Computed values

compound  space group  functional  remark  result
RhCu2Al4  Cmmm  OFR2  -  conventional cell volume 197.9 Å³; number of formula units Z 2
TlInCdGeSe4  I222  hybrid DFT (HSE06)  -  conventional cell volume (Z = 2) 446.7 Å³
Mg2CdP2  P-3m1  DFT (r2SCAN)  -  conventional cell volume 101.1 Å³; number of atoms in the cell 5
Ni2GaBi  Pmn21  DFT-PBE  -  conventional cell volume (8 atoms) 130.7 Å³
ReRuAlSi2  I4mm  DFT (r2SCAN)  -  conventional cell volume 131.4 Å³; number of atoms in the cell 10; volume per atom 13.14 Å³
LuScIn2N4  P2/m  vdW-DF-C09  -  conventional cell volume 100.3 Å³; number of formula units Z 1
SrO  P4_2/mnm  hybrid DFT (HSE06)  doubtful: two programs disagree under PBEsol  conventional cell volume (Z = 4) 181.7 Å³
MgZn5S6  C222  DFT (r2SCAN)  -  conventional cell volume 480.7 Å³; number of formula units Z 2
ordered CdS0.2Se0.8  I-4m2  DFT-PBEsol  -  conventional cell volume (20 atoms) 550.5 Å³
ZnCdAl4O8  C2/m  r²SCAN+D3(BJ)  -  conventional cell volume (28 atoms) 278.0 Å³
ordered CuI0.25Cl0.75  P-43m  SevenNet-0 (machine-learned potential)  -  conventional cell volume (8 atoms) 174.0 Å³; volume per atom 21.75 Å³
YCuSn  P63mc  DFT-PBE  -  conventional cell volume 130.8 Å³; number of atoms in the cell 6